GaSb, doped with 10^18.2 cm⁻³ Zn, grown at 700 °C with anion share 0.6 and 10^−3 bar of hydrogen, annealed at 350 °C | VASP (PBEsol with hybrid band edges) (remark: in holes, at the solubility limit) | log10 of the doping limit in cm⁻³ 20.36
monoclinic CoNi<sub>3</sub>GeSi<sub>3</sub> (space group Pm, no. 6) | PBEsol | electronic DOS in a window of about ±0.4 eV centered on the Fermi energy 0.308 states/eV per atom
monoclinic ordered Ba<sub>0.5</sub>Ca<sub>0.5</sub>Cl<sub>2</sub> (space group P2<sub>1</sub>/c, no. 14) | r²SCAN+rVV10 | crystal density 3.38 g cm⁻³ | energy above the lowest-energy combination of other phases 15 meV/atom | energy of cohesion 4.52 eV per atom
cubic potassium hexahydridosilicate (space group Fm-3m, no. 225) | r²SCAN | magnetic moment 0.00 μB/atom
trigonal BaV<sub>2</sub>H<sub>2</sub> (space group P-3m1, no. 164) | PBEsol (remark: without LO-TO splitting) | highest phonon wavenumber at q = 0 (without LO–TO splitting) 1648 cm-1
double perovskite Ca<sub>2</sub>ScTaO<sub>6</sub>, temperature: 300, grain: 20 | r²SCAN | highest principal lattice thermal conductivity (LTC) at 300 K from an r2SCAN phonon BTE calculation 5.42 W m⁻¹ K⁻¹ | Tr(κ<sub>L</sub>)/3 of the isotopically pure material at 300 K (BTE, r2SCAN functional) 5.02 W m⁻¹ K⁻¹ | four-phonon contribution to the total scattering rate of heat-carrying phonons at 300 K (BTE, r2SCAN) 8 % | phonon mean free path at which the normalized cumulative κ<sub>L</sub> reaches 0.5 (BTE with r2SCAN, T = 300 K) 35.0 nm
orthorhombic Cr<sub>2</sub>OBr<sub>2</sub> (space group Fddd, no. 70) | r²SCAN+rVV10 | crystal density 4.81 g cm⁻³ | energy above the lowest-energy combination of other phases 103 meV/atom | energy of cohesion 3.98 eV per atom
Lu5Ni2Sb (space group I4/mcm) | r²SCAN+rVV10 | mean atomic volume 22.0 Å3/atom